Crystal; Symmetry; Theory; Result
monoclinic Sr3La3P3TeSe2; Cm; PBEsol; "unit cell volume 703.1 Å³; number of formula units Z 2; volume per atom 29.30 Å³"
trigonal strontium chromite; P3_121; r2SCAN+U; unit cell volume (15 atoms) 167.6 Å³